Computed values

Q: What does DFT (PBE) give for CrF2 (chromium difluoride) in #136 (remark: not the ground state)?
A: The cell volume (Z = 2) is 77.08 Å³.

Q: What does bond-order (force field) give for Cd3Se2Te in P3m1?
A: The cell volume (12 atoms) is 354.7 Å³ and the volume per atom is 29.56 Å³.

Task: estimate the MS-PBEl result for GeC (germanium carbide) in #160.
Answer: cell volume (hexagonal axes) 644.0 Å³ and number of formula units Z 27

Task: estimate the DFT (r2SCAN) result for Ca1 La2 Pd2 in #148.
Answer: cell volume V (hexagonal axes, 45 atoms) 1238 Å³

Task: estimate the PET-OMat-S (machine-learned potential) result for Hg1 Mo3 in #223.
Answer: volume of the unit cell 133.5 Å³ and number of atoms in the cell 8

Q: What does PET-OMat-S (machine-learned potential) give for As1 Ga2 In2 P3 in #8?
A: The unit cell volume (16 atoms) is 387.3 Å³.

Q: What does PET-OMat-S (machine-learned potential) give for Ag3 Zn1 in #139?
A: The unit cell volume is 136.6 Å³ and the number of formula units Z is 2.

Task: estimate the DFT (PBEsol) result for Ag1 Co1 Sn8 in #21.
Answer: volume of the unit cell 464.4 Å³ and number of formula units Z 2